1. cubic europium iron hydride (Eu2FeH6) [Fm-3m, #225]: r2SCAN+U exchange stiffness 1.0 pJ/m